formula  symmetry  theory  result
Sr3CoTa2O9  P-3m1  DFT-HSE06  calculated least direct gap 3.61 eV; calculated band gap with spin-orbit coupling 3.39 eV
Rb2AgTlI4  P2/m  DFT (LDA)  shear modulus (Hill average) 7.14 GPa; Young's modulus (Hill average) 19.19 GPa; Poisson's ratio (Hill average) 0.344; longitudinal speed of sound in a polycrystal 2.350 km/s; transverse speed of sound in a polycrystal 1.146 km/s